We ran PBEsol+DMFT on erbium iron silicide (ErFe2Si2) (No. 139) and found that its electronic specific heat coefficient is 15.985 mJ/(mol K²). We ran PBEsol+DMFT on intermetallic Sc4PdAu2Ga (No. 166) and found that its electronic specific heat coefficient is 14.016 mJ/(mol K²).